Simulation summary

Calculations on Al5N2P3 [No. 160] with r2SCAN yield a lowest zone-center optical phonon frequency (negative if imaginary) of 79.43 cm⁻¹.
With HSE12, we obtain for ThCr2Si2-type SrCo2Si2 [I4/mmm] (+1% biaxial strain in the (001) plane) a lowest zone-center optical phonon frequency (negative if imaginary) of 153.9 cm⁻¹.
Calculations on yttrium dialuminide [No. 191] (biaxial ε_∥ = +1%, (0001) plane) with PBEsol yield a lowest zone-center optical phonon frequency (negative if imaginary) of 155.2 cm⁻¹.
With vdW-DF-cx, we obtain for Pd2PtMg [No. 123] a lowest zone-center optical phonon frequency (negative if imaginary) of 126.8 cm⁻¹.
With PET-MAD-S 1.6 (machine-learned potential), we obtain for ZrSiC2 [No. 31] a lowest zone-center optical phonon frequency (negative if imaginary) of 137.0 cm⁻¹.
Calculations on NaAuBaTeSe [P2] (-0.8% uniaxial strain along [010]) with r2SCAN yield a lowest zone-center optical phonon frequency (negative if imaginary) of 36.85 cm⁻¹, a direction-averaged optical dielectric constant of 5.383 and a n_∞ (orientational average) of 2.320.
With PBEsol, we obtain for BeSe [P42/mnm] (+1% uniaxial strain along [001]) a lowest zone-center optical phonon frequency (negative if imaginary) of 36.26 cm⁻¹, an orientation-averaged phonon thermal conductivity at 300 K of 38.38 W/(m K), a lattice thermal conductivity perpendicular to the c axis at 300 K of 31.35 W/(m K), a κ_L,c(300 K) of 52.45 W/(m K) and an isotropic average of the lattice thermal conductivity tensor at 300 K in the absence of isotopic disorder of 50.41 W/(m K).
With r2SCAN+D3(BJ), we obtain for wolframite-type scandium tantalate (+1% axial strain in the [100] direction) a lowest zone-center optical phonon frequency (negative if imaginary) of 116.4 cm⁻¹, a direction-averaged optical dielectric constant of 4.667 and a n_∞ (orientational average) of 2.160.